First-principles data

Within r2SCAN, delta′-Ti2N (I41/amd) is found to have an elastic compliance sum S11 + S12 at 0 K of 2.16 1/TPa, a s13(0 K) of -0.65 1/TPa and a s33(0 K) of 3.64 1/TPa.

Within r2SCAN, CaAl2Si2 (P-3m1) is found to have an elastic compliance sum S11 + S12 at 0 K of 5.80 1/TPa, a s13(0 K) of -1.55 1/TPa and a s33(0 K) of 10.2 1/TPa.

rhombohedral graphite (C) (R-3m) was studied in r2SCAN+rVV10, where its elastic compliance sum S11 + S12 at 0 K equals 0.79 1/TPa, its s13(0 K) equals 0.09 1/TPa and its s33(0 K) equals 25.5 1/TPa.

BaZn2(BO3)2 (P212121, orthorhombic) was studied in r2SCAN, where its s11(0 K) equals 8.24 1/TPa, its s22(0 K) equals 34.3 1/TPa, its s33(0 K) equals 21.1 1/TPa, its s12(0 K) equals -4.30 1/TPa, its s13(0 K) equals -1.25 1/TPa and its s23(0 K) equals -19.2 1/TPa.

Within r2SCAN, Cu2HgO4 (I41/a) is found to have an elastic compliance sum S11 + S12 at 0 K of 5.81 1/TPa, a s13(0 K) of -2.42 1/TPa and a s33(0 K) of 5.60 1/TPa.